DFT results

Calculations on AgV4S8 (C2/m) with DFT (r2SCAN) yield a volume of 19 Å³ per atom.
With DFT (r2SCAN), we obtain for Mg2GaBi (P4/mmm) a mean Bader charge (Mg) of 1.45 e, a mean Bader charge (Ga) of -1.11 e and a mean Bader charge (Bi) of -1.79 e.
Calculations on PbGa2Br8 (C2/m) with r²SCAN+rVV10 yield a mean Bader basin volume (Pb) of 25.9 Å³, a mean Bader basin volume (Ga) of 12.6 Å³ and a mean Bader basin volume (Br) of 39.6 Å³.
With DFT (r2SCAN), we obtain for V2Mo6Al (C2/m) a states at the Fermi level per eV per atom of its element (V 3d) of 1.15, a states at the Fermi level per eV per atom of its element (Mo 4d) of 0.56 and a states at the Fermi level per eV per atom of its element (Al 3p) of 0.31.
Calculations on holes in monoclinic Cu2SiS3 (Cc) with r²SCAN with spin–orbit coupling (remark: The undoped crystal's own electrons and holes change the coefficient by 10 μV/K or more up to 10¹⁹ per cm³ at 900 K, and the second set's often at heavier doping and lower temperature too. Those values hang on the gap, and on giving electrons and holes the same relaxation time. r2SCAN usually makes a gap too narrow. HSE06 gives these bands a gap of 1.75 eV) yield a highest power factor over relaxation time (300 K) of 8.2 ×10¹⁰ W/(m K² s), a highest power factor over relaxation time (600 K) of 25 ×10¹⁰ W/(m K² s) and a highest power factor over relaxation time (900 K) of 39 ×10¹⁰ W/(m K² s).
With r²SCAN+rVV10, we obtain for Rb3PbCl5 (Pnma) an electron mass (along b) of 1.4 m_e, an electron mass (along c) of 4.0 m_e and an electron mass (along a) of 9.6 m_e.
Calculations on Na2FeRhO4 (P2/m) with r²SCAN+U yield an electron density of states mass of 3.9 m_e, an effective density of conduction states at 300 K of 1.9e+20 per cm³, a distance to the next conduction band of its spin of 0.28 eV, a hole mass of 2.4 m_e, a hole density of states mass of 2.9 m_e and an effective density of valence states at 300 K of 1.2e+20 per cm³.
With r²SCAN+rVV10, we obtain for MgH2(100) [P42/mnm] with a Pd2Si(10-10) [P-62m] overlayer (remark: this method failed a lab check: work of separation) a work of separation of 1.56 J/m².
With r²SCAN+rVV10 shifted to the HSE06 gap, we obtain for BiNiIn2S6 (P21/m) a refractive index at 589 nm (nearly perpendicular to the ac plane) of 2.89, a refractive index at 589 nm (at 21° from a) of 3.02 and a refractive index at 589 nm (at 46° from c) of 3.49.
With DFT (r2SCAN), we obtain for AgAu9In2 (P4/mmm) a states at Fermi level with spin-orbit coupling of 0.29 per eV per atom.
With DFT (r2SCAN), we obtain for La5Cu2Ge (I4/mcm) a quadrupole coupling size (Ge) of 26.7 MHz and a highest NQR line (Ge) of 4.45 MHz.
Calculations on Tl3(SeH)4 (P-1) with r²SCAN+rVV10 yield a plasma frequency of 3.15 eV, a rms Fermi velocity of 7.85 ×10⁵ m/s, a resistivity times mean free path of 39.4 ×10⁻¹⁶ Ω m², a lowest plasma frequency of 0.64 eV, a highest plasma frequency of 5.25 eV and a resistivity times mean free path along best axis of 14.2 ×10⁻¹⁶ Ω m².